Computed values

compound, space group, theory, result
Sr2RuSnO6, No. 225, MACE-MPA-0 (machine-learned potential), unit-cell volume (Z = 4) 533.6 Å³; volume per atom 13.34 Å³
AlMo, No. 156, DFT-PBEsol, unit-cell volume 92.64 Å³; number of atoms in the cell 6
ZrO2, No. 137, rVV10, unit-cell volume (6 atoms) 69.96 Å³; volume per atom 11.66 Å³
β-Ge3N4, -, PET-OMat-S (machine-learned potential), unit-cell volume (14 atoms) 177.8 Å³
Tl2HfI5Br, No. 107, r²SCAN+rVV10, unit-cell volume 699.3 Å³; number of atoms in the cell 18; volume per atom 38.85 Å³
HfZr9In2, No. 123, DFT (r2SCAN), unit-cell volume 272.2 Å³; number of formula units Z 1; volume per atom 22.68 Å³
Zn2Pt2SnO8, No. 36, DFT (r2SCAN), unit-cell volume (Z = 4) 601.6 Å³
CaGaSiN, P4/nmm, DFT-PBEsol, unit-cell volume 133.3 Å³; number of formula units Z 2
Ga5V4O16(PO4)·H2O, No. 1, DFT (r2SCAN), unit-cell volume (Z = 1) 547.5 Å³
C15H9Br2NO3, No. 2, r²SCAN+rVV10, unit-cell volume (Z = 2) 689.4 Å³
TiIrPtCo, No. 47, hybrid DFT (HSE06), unit-cell volume 53.46 Å³; number of formula units Z 1; volume per atom 13.37 Å³
MnFeSi, No. 8, DFT (r2SCAN), unit-cell volume 126.1 Å³; number of atoms in the cell 12
ZnSnN2, R3m, PBE+D3(BJ), unit-cell volume (hexagonal axes) 164.8 Å³; number of atoms in the cell 12
InAlO3, No. 194, MACE-MPA-0+D3(BJ) (machine-learned potential), unit-cell volume 110.3 Å³; number of formula units Z 2; volume per atom 11.03 Å³
Rb2TaCl6, No. 139, r²SCAN+rVV10, unit-cell volume (18 atoms) 493.7 Å³
Eu2SnSeTe2, No. 71, SevenNet-0 (machine-learned potential), unit-cell volume (Z = 2) 399.3 Å³
Mg2Au2Al, No. 12, DFT-PBEsol, unit-cell volume (10 atoms) 185.8 Å³
TaTiN2, No. 174, DFT-PBEsol, unit-cell volume 129.1 Å³; number of atoms in the cell 12
SrPbZr2O6, No. 123, r²SCAN+rVV10, unit-cell volume (10 atoms) 142.5 Å³; volume per atom 14.25 Å³
YZrIn2, No. 225, DFT-PBEsol, unit-cell volume (16 atoms) 374.4 Å³
L11 PtPd, R-3m, SOGGA, "unit-cell volume (hexagonal axes, 6 atoms) 87.28 Å³"
Pb3ZnTiGe4O14, No. 5, DFT (r2SCAN), unit-cell volume 630.7 Å³; number of formula units Z 2
NSe2, No. 204, PBEsol+D3(BJ), unit-cell volume 703.1 Å³; number of atoms in the cell 36
CoAgCuAl, No. 47, MACE-MPA-0 (machine-learned potential), unit-cell volume 54.14 Å³; number of formula units Z 1; volume per atom 13.54 Å³